Calculations on SiSn [P3m1] with DFT (PBEsol) yield a volume of the unit cell of 160.8 Å³, a number of formula units Z of 3 and a volume per atom of 26.80 Å³.
With r2SCAN meta-GGA, we obtain for Mg4SnSiO8 [P3m1] a unit cell volume (14 atoms) of 157.0 Å³.
With DFT (PBE), we obtain for GeTiSe4 [Cmmm] a conventional cell volume of 285.3 Å³ and a number of atoms in the cell of 12.
Calculations on Mg5TiSn2 [C222] with r2SCAN meta-GGA yield a conventional cell volume (Z = 2) of 339.4 Å³.